First-principles data

Q: What does r²SCAN+rVV10 give for ReO3F (space group P2/c)?
A: The G is 12.9 GPa, the E is 32.2 GPa, the Poisson's ratio ν is 0.25, the D_calc is 6.22 g/cm³, the bulk modulus B is 19.3 GPa and the universal anisotropy factor A_U is 4.0.

Task: estimate the r2SCAN result for Ga₂Cu₂ScCa (space group P3̄m1, No. 164).
Answer: G 47.4 GPa, E 116 GPa, Poisson's ratio ν 0.23, D_calc 5.26 g/cm³, bulk modulus B 68.1 GPa and universal anisotropy factor A_U 0.80

Q: What does r2SCAN give for GaRh₂BaGe (space group I4mm, No. 107)?
A: The G is 42.3 GPa, the E is 104 GPa, the Poisson's ratio ν is 0.23, the D_calc is 7.63 g/cm³, the bulk modulus B is 58.3 GPa and the universal anisotropy factor A_U is 0.92.

Task: estimate the r²SCAN+rVV10 result for InCdPSe (space group R3m, No. 160).
Answer: G 23.5 GPa, E 62.6 GPa, Poisson's ratio ν 0.33, D_calc 5.22 g/cm³, bulk modulus B 61.8 GPa and universal anisotropy factor A_U 0.92

Q: What does r²SCAN+rVV10 give for Bi₅AgSe₈ (space group F4̄3m, No. 216)?
A: The G is 6.5 GPa, the E is 18.7 GPa, the Poisson's ratio ν is 0.44, the D_calc is 6.81 g/cm³, the bulk modulus B is 51.4 GPa and the universal anisotropy factor A_U is 0.18.

Task: estimate the r2SCAN result for ZnCuBa₂O₄ (space group P4/mmm, No. 123).
Answer: G 26.3 GPa, E 70.6 GPa, Poisson's ratio ν 0.34, D_calc 5.55 g/cm³, bulk modulus B 72.4 GPa and universal anisotropy factor A_U 2.7

Q: What does r2SCAN give for IrNiMoV (space group Pmmm, No. 47)?
A: The G is 130 GPa, the E is 338 GPa, the Poisson's ratio ν is 0.30, the D_calc is 12.5 g/cm³, the bulk modulus B is 277 GPa and the universal anisotropy factor A_U is 1.2.

Q: What does r2SCAN give for CuTi₅Sb₃ (space group P6₃/mcm, No. 193)?
A: The G is 76.1 GPa, the E is 191 GPa, the Poisson's ratio ν is 0.25, the D_calc is 7.05 g/cm³, the bulk modulus B is 129 GPa and the universal anisotropy factor A_U is 0.13.

Task: estimate the r²SCAN+rVV10 result for CsSnPS4 (space group Pnma).
Answer: G 5.4 GPa, E 15.0 GPa, Poisson's ratio ν 0.38, D_calc 3.61 g/cm³, bulk modulus B 19.9 GPa and universal anisotropy factor A_U 16
In the lab, CsSnPS4 (monoclinic) shows a density of 3.5617 g/cm³ (100 K, calculated from X-ray cell).

Q: What does r²SCAN+rVV10 give for Ca2Al2Se5 (space group P-3m1)?
A: The G is 20 GPa and the E is 51 GPa.

Task: estimate the r2SCAN result for pentasilver orthoperiodate (space group R3̄c, No. 167).
Answer: G 16.2 GPa, E 46.2 GPa, Poisson's ratio ν 0.42, D_calc 7.74 g/cm³, bulk modulus B 100 GPa and universal anisotropy factor A_U 0.41

Task: estimate the r2SCAN result for Pt₉FeSc₂ (space group P4/mmm, No. 123).
Answer: G 97.5 GPa, E 256 GPa, Poisson's ratio ν 0.31, D_calc 17.1 g/cm³, bulk modulus B 228 GPa and universal anisotropy factor A_U 0.34